r2SCAN meta-GGA predicts that V₄W₅Mo₄ intermetallic (C2/m, No. 12) has a PDOS(E_F) of vanadium 3d orbitals per eV per atom of V of 0.54, a PDOS(E_F) of tungsten 5d orbitals per eV per atom of W of 0.29 and a PDOS(E_F) of molybdenum 4d orbitals per eV per atom of Mo of 0.31. r2SCAN meta-GGA gives Ca2Mg6Ge3 (P-62m) a PDOS(E_F) of calcium 3d orbitals per eV per atom of Ca of 0.37, a PDOS(E_F) of germanium 4s orbitals per eV per atom of Ge of 0.016 and a PDOS(E_F) of germanium 4p orbitals per eV per atom of Ge of 0.31. r2SCAN meta-GGA gives barium copper gallium silicide (Ba₂Cu₆GaSi) (R3̄m, No. 166) a PDOS(E_F) of barium 5d orbitals per eV per atom of Ba of 0.65, a PDOS(E_F) of copper 3d orbitals per eV per atom of Cu of 0.12, a PDOS(E_F) of gallium 4s orbitals per eV per atom of Ga of 0.060, a PDOS(E_F) of gallium 4p orbitals per eV per atom of Ga of 0.82 and a PDOS(E_F) of silicon 3p orbitals per eV per atom of Si of 0.59. r2SCAN meta-GGA gives Tl3AcOs2O9 (P-3m1) a PDOS(E_F) of thallium 6s orbitals per eV per atom of Tl of 0.042, a PDOS(E_F) of thallium 6p orbitals per eV per atom of Tl of 0.096, a PDOS(E_F) of actinium 6d orbitals per eV per atom of Ac of 0.084, a PDOS(E_F) of actinium 5f orbitals per eV per atom of Ac of 0.069, a PDOS(E_F) of osmium 5d orbitals per eV per atom of Os of 1.49 and a PDOS(E_F) of oxygen 2p orbitals per eV per atom of O of 0.29.